Simulation summary

| Formula | Method | Remark | Result |
|---|---|---|---|
| BeO<sub>2</sub>H<sub>2</sub>(001) covered by platinum(100) | r2SCAN+rVV10 with HSE06 band edges | this method failed a lab check: a barrier's change between two metals on one substrate | n-type SBH 3.30 eV; p-type SBH 4.31 eV |
| V<sub>2</sub>Ga<sub>5</sub>–AlGaAs<sub>2</sub>(110) interface | r2SCAN with HSE06 band edges | this method failed its lab check | n-type SBH 0.96 eV; p-type SBH 0.78 eV |
| Zr<sub>5</sub>Ge<sub>3</sub>–F-terminated diamond(111) interface | r2SCAN with HSE06 band edges | this method failed its lab check | n-type SBH 0.28 eV; p-type SBH 5.02 eV |
| Na on InAlP2(001) | r2SCAN with HSE06 band edges | this method failed a lab check: a barrier's change between two contacts on one III–V crystal; this method failed a lab check: a barrier's change between two nitrides or other such compounds on Si or Ge | n-type SBH 0.94 eV; p-type SBH 1.29 eV |
| titanium dioxide (100) (P4<sub>2</sub>/mnm) covered by ScPt<sub>3</sub>(100) | r2SCAN+rVV10 with HSE06 band edges | this method failed a lab check: a barrier's change between two metals on one substrate | n-type SBH 0.446 eV; p-type SBH 2.93 eV |
| lithium bromide (100) covered by zirconium monogermanide (110) | r2SCAN+rVV10 with HSE06 band edges | this method failed a lab check: a barrier's change between two metals on one substrate | n-type SBH 2.34 eV; p-type SBH 3.79 eV |
| Sr<sub>3</sub>Ti<sub>2</sub>O<sub>7</sub>(001) covered by tantalum dioxide (110) | r2SCAN+rVV10 with HSE06 band edges | this method failed a lab check: a barrier's change between two metals on one substrate | n-type SBH 1.09 eV; p-type SBH 2.37 eV |
| lanthanum phosphide (100) covered by titanium nitride (100) | r2SCAN+rVV10 with HSE06 band edges | this method failed a lab check: a barrier's change between two metals on one substrate | n-type SBH -0.429 eV; p-type SBH 0.503 eV |
| beryllium oxide (10-10) covered by BaNb<sub>7</sub>O<sub>9</sub>(001) | r2SCAN+rVV10 with HSE06 band edges | this method failed a lab check: a barrier's change between two metals on one substrate | n-type SBH 5.56 eV; p-type SBH 4.04 eV |
| rhodium silicide–F-terminated diamond(111) interface | r2SCAN with HSE06 band edges | this method failed its lab check | n-type SBH 1.23 eV; p-type SBH 4.07 eV |
| tungsten(110)–yttrium disilicate (110) interface | r2SCAN+rVV10 with HSE06 band edges | - | n-type SBH 1.94 eV |
| lanthanum pentanickel–α-Ga<sub>2</sub>O<sub>3</sub>(0001) interface | r2SCAN with HSE06 band edges | this method failed its lab check | n-type SBH 0.91 eV; p-type SBH 3.71 eV |
| trigonal germanium dioxide (10-11) covered by Ti<sub>2</sub>AlN(0001) | r2SCAN+rVV10 with HSE06 band edges | this method failed a lab check: a barrier's change between two metals on one substrate | n-type SBH 0.23 eV; p-type SBH 5.21 eV |
| Al(111) on AlF3(11−20) (rhombohedral trifluoride structure) | r2SCAN+rVV10 with HSE06 band edges | - | n-type SBH 1.12 eV |
| IrSn<sub>2</sub>–InGaP<sub>2</sub>(001) interface | r2SCAN with HSE06 band edges | this method failed its lab check | n-type SBH 0.97 eV; p-type SBH 0.76 eV |
| Fm-3m Cu(100) on Pnma CaTiO3(010) | r2SCAN+rVV10 with HSE06 band edges | this method failed a lab check: a barrier's change between two metals on one substrate | n-type SBH 0.374 eV; p-type SBH 3.55 eV |
| CuAl on AlGaAs2(001) | r2SCAN with HSE06 band edges | this method failed its lab check | n-type SBH 0.80 eV; p-type SBH 0.94 eV |
| gallium antimonide (110) covered by trititanium aluminide (10-10) | r2SCAN+rVV10 with HSE06 band edges | this method failed a lab check: a barrier's change between two metals on one substrate | n-type SBH 0.459 eV; p-type SBH 0.155 eV |
| silver bromide (100) covered by yttrium monoselenide (100) | r2SCAN+rVV10 with HSE06 band edges | this method failed a lab check: a barrier's change between two metals on one substrate | n-type SBH -0.29 eV; p-type SBH 2.23 eV |
| nickel(001)–tantalum pentoxide (111) interface | r2SCAN+rVV10 with HSE06 band edges | - | n-type SBH 1.07 eV |
| Im-3m Ta(110) on Fm-3m LaP(100) | r2SCAN+rVV10 with HSE06 band edges | this method failed a lab check: a barrier's change between two metals on one substrate | n-type SBH -0.52 eV; p-type SBH 0.60 eV |
| hafnium–Cd<sub>2</sub>SeTe(110) interface | r2SCAN with HSE06 band edges | this method failed a lab check: a barrier's change between two contacts on one III–V crystal; this method failed a lab check: a barrier's change between two nitrides or other such compounds on Si or Ge | n-type SBH -0.27 eV; p-type SBH 1.37 eV |
| barium fluoride (110) covered by pentatungsten trisilicide (110) | r2SCAN+rVV10 with HSE06 band edges | this method failed a lab check: a barrier's change between two metals on one substrate | n-type SBH 2.87 eV; p-type SBH 5.96 eV |
| barium fluoride (110) covered by samarium(0001), coincidence cell 3 | r2SCAN+rVV10 with HSE06 band edges | this method failed a lab check: a barrier's change between two metals on one substrate; 4f levels left out | n-type SBH 1.89 eV; p-type SBH 6.95 eV |